formula	symmetry	case	experimental value	functional	remark	result
Zr6In2N	#123	+1% strain applied along the [110] axis	-	DFT-PBEsol	-	density of states within about 0.2 eV of the Fermi level 1.005 states/eV per atom; energy relative to the unstrained cell 0.587 meV/atom; uniaxial stress, positive in tension 1.005 GPa
Zr6P2S	#12	-	-	DFT (r2SCAN)	-	mean Bader charge (Zr) 0.94 e; mean Bader charge (P) -1.98 e; mean Bader charge (S) -1.69 e
LaCuI	#164	-	-	r2SCAN+rVV10	-	interband ε2 (3 eV) 3.9; interband ε2 (5 eV) 4.3
La2Mg3Al	#166	-	-	DFT (r2SCAN)	-	field gradient Vzz (La) -9.65 ×10²¹ V/m²; field gradient's asymmetry (La) 0.00; quadrupole coupling size (La) 48.1 MHz; highest NQR line (La) 10.3 MHz; field gradient Vzz (Mg) -0.62 ×10²¹ V/m²; field gradient's asymmetry (Mg) 0.90
As in the Co matrix (T = 900 K)	-	-	-	DFT (r2SCAN)	-	free energy of segregation to grain boundaries -0.682 eV; segregation energy at the deepest site -0.836 eV; volume added per dissolved atom 2.991 Å³
L12 PdAu3	-	-	-	SCAN	doubtful	density of states within about 0.2 eV of the Fermi level 0.301 states/eV per atom; mean Fermi velocity 8.734 10⁵ m/s
lautarite calcium iodate	-	-	refractive index 1.84 (lautarite, at 589 nm)	r2SCAN shifted to the HSE06 gap	-	refractive index at long wavelengths 1.91; electronic permittivity 3.67; refractive index at 589 nm 1.96; birefringence at long wavelengths 0.144; birefringence at 589 nm 0.156; Abbe number 30
Hf2Pt4Se8TeS3	P1	-	-	r2SCAN+D3(BJ)	doubtful: it includes the strain energy of another functional's geometry	formation energy -0.75 eV per atom